First-principles data

MnCoZn2 (P4/mmm) by DFT (PBEsol) (remark: another spin order may be lower) => net moment per formula unit 4.29 μB
InTe (indium monotelluride) (R3m) by r2SCAN+rVV10 => net moment per formula unit 0.00 μB
In2CrPuO8 (Cmmm) by r2SCAN meta-GGA => total spin moment 4.00 μB per formula unit
AgAlSi2S6 (Cc) by DFT (PBE) => magnetic moment 0.00 μB/formula unit
PtGeSe (Pca2_1) by r2SCAN+rVV10 => total spin moment 0.00 μB per formula unit
Li3PrSb2 (P-3m1) by MGGAC (remark: other calculations of this phase find no net moment) => net magnetic moment per formula unit 2.13 μB
Fe2Pt3Au (P4/mmm) by r2SCAN meta-GGA => total spin moment per formula unit 7.48 μB
VPt2SSe5 (P3m1) by rev-vdW-DF2 (remark: another spin order may be lower) => net moment 1.32 μB per formula unit
SnVF6 (R-3) by r2SCAN+U (remark: the magnetic order is undecided) => total magnetic moment 3.00 μB per formula unit
Pb31VSe32 (I4/mmm) by r2SCAN+rVV10 (remark: the magnetic order is undecided) => magnetic moment 3.00 μB/formula unit
Fe5Pt (P4/mmm) by r2SCAN meta-GGA => total magnetic moment per formula unit 14.62 μB
Li4Mo3O8 (C2) by r2SCAN+U => total spin moment 0.00 μB per formula unit
CaPd6As4 (P-6m2) by r2SCAN meta-GGA => magnetic moment 0.00 μB/formula unit
OsSeI (P2_1/c) by optB86b-vdW => total spin moment 0.00 μB/formula unit
Cu2Ru2O5 (P21) by r2SCAN meta-GGA => total spin moment 0.00 μB/formula unit
Ga2RuO5 (Pc) by r2SCAN meta-GGA => net magnetic moment per formula unit 0.00 μB
BaLaBi (I4/mmm) by DFT (PBEsol) => magnetic moment per formula unit 0.00 μB
Zr3Ti5Re (P1) by r2SCAN meta-GGA => total spin moment 0.00 μB/formula unit
Co4Ni3Ag (P-4m2) by r2SCAN meta-GGA (remark: another spin order may be lower) => total spin moment 9.31 μB per formula unit
MgVI4 (P2/m) by HSE06+D3(BJ) (remark: another spin order may be lower) => magnetic moment 3.0 μB/formula unit
Pt2Co5Cu (Cmmm) by PBEsol+SOC (remark: another spin order may be lower) => net magnetic moment 8.92 μB per formula unit
Sn4PoSe3 (Pm-3m) by r2SCAN+rVV10 => magnetic moment per formula unit 0.00 μB
ZrNb3V8B8C4 (Cmmm) by r2SCAN meta-GGA => magnetic moment per formula unit 0.00 μB
chalcopyrite copper aluminum sulfide by r2SCAN+rVV10 => net moment per formula unit 0.00 μB